At the rev-vdW-DF2 level, KNaCd2P2 (potassium sodium cadmium phosphide) in #51 shows a cell volume of 303.8 Å³, a number of formula units Z of 2 and a volume per atom of 25.32 Å³.

According to PBEsol, Sc6GeTe5 in #12 has a volume of the conventional unit cell (24 atoms) of 572.2 Å³.

At the r²SCAN level, intermetallic SrCa2Au3 in #123 shows a conventional cell volume of 148.2 Å³, a number of atoms in the cell of 6 and a volume per atom of 24.69 Å³.

According to r²SCAN, ZrCr6Ge6 (zirconium chromium germanide) in #191 has a unit-cell volume of 179.0 Å³, a number of formula units Z of 1 and a volume per atom of 13.77 Å³.

According to r²SCAN, ScGaAl2O6 (scandium gallium aluminum oxide) in #33 has a cell volume of 401.6 Å³ and a number of atoms in the cell of 40.

At the SevenNet-l3i5+D3(BJ) (machine-learned potential) level, SrPbTi2O6 (strontium lead titanium oxide) in #99 shows a conventional cell volume of 123.2 Å³, a number of atoms in the cell of 10 and a volume per atom of 12.32 Å³.

At the PBEsol level, intermetallic Li4Cu in #139 shows a volume of the conventional unit cell (10 atoms) of 163.7 Å³.

According to SevenNet-0 (machine-learned potential), Nb4SiCN2 in #12 has a unit cell volume (Z = 2) of 213.0 Å³.

At the LDA level, intermetallic Ru3Ir in #25 shows a unit cell volume (4 atoms) of 52.78 Å³ and a volume per atom of 13.20 Å³.

At the r2SCANh level, TlMgF3 in R-3 shows a unit-cell volume (hexagonal axes, 30 atoms) of 537.0 Å³.

According to PBE+U, Li3FeO3 (lithium iron oxide) in #62 has a unit-cell volume of 287.0 Å³ and a number of formula units Z of 4.

At the PBEsol level, intermetallic AgAu4Pd in #187 shows a conventional cell volume (6 atoms) of 101.9 Å³.